- BaCaGa4O8 (Imm2), at 600 K: r²SCAN frequency ω at which the normalized cumulative κ_L of 100 nm grains reaches 50% 56 1/cm, frequency ω at which the normalized cumulative κ_L of 100 nm grains reaches 90% 266 1/cm
- Ba₂CaIn₂As₄ (C2/m), for T = 300 K: r2SCAN+rVV10 frequency ω at which the normalized cumulative κ_L of 100 nm grains reaches 50% 43 1/cm, frequency ω at which the normalized cumulative κ_L of 100 nm grains reaches 90% 104 1/cm
- La3ONS2 (C2/m), at 600 K: r²SCAN frequency ω at which the normalized cumulative κ_L of 100 nm grains reaches 50% 58 1/cm, frequency ω at which the normalized cumulative κ_L of 100 nm grains reaches 90% 141 1/cm
- Sr₃InRhO₆ (R3̄c), for T = 600 K: r²SCAN frequency ω at which the normalized cumulative κ_L of 100 nm grains reaches 50% 80 1/cm, frequency ω at which the normalized cumulative κ_L of 100 nm grains reaches 90% 244 1/cm
- BiP3O9 (P21/c), at 600 K: r²SCAN frequency ω at which the normalized cumulative κ_L of 100 nm grains reaches 50% 50 1/cm
- CsNaHfO3 (Cmcm), at 300 K: r²SCAN frequency ω at which the normalized cumulative κ_L of 100 nm grains reaches 50% 55 1/cm, frequency ω at which the normalized cumulative κ_L of 100 nm grains reaches 90% 431 1/cm
- Mg₃N₂ (Ia3̄), for T = 600 K: r²SCAN frequency ω at which the normalized cumulative κ_L of 100 nm grains reaches 50% 118 1/cm, frequency ω at which the normalized cumulative κ_L of 100 nm grains reaches 90% 279 1/cm
- Mg₂ZnF₆ (P3̄m1), for T = 600 K: r²SCAN frequency ω at which the normalized cumulative κ_L of 100 nm grains reaches 50% 73 1/cm, frequency ω at which the normalized cumulative κ_L of 100 nm grains reaches 90% 247 1/cm
- gamma-Si3N4 (Fd-3m), at 600 K: r²SCAN frequency ω at which the normalized cumulative κ_L of 100 nm grains reaches 50% 269 1/cm, frequency ω at which the normalized cumulative κ_L of 100 nm grains reaches 90% 564 1/cm
- Sb₂O₅ (C2/c), for T = 600 K: r²SCAN frequency ω at which the normalized cumulative κ_L of 100 nm grains reaches 50% 92 1/cm, frequency ω at which the normalized cumulative κ_L of 100 nm grains reaches 90% 252 1/cm
- HgZnS2 (I-42d), at 300 K: r²SCAN frequency ω at which the normalized cumulative κ_L of 100 nm grains reaches 50% 48 1/cm, frequency ω at which the normalized cumulative κ_L of 100 nm grains reaches 90% 133 1/cm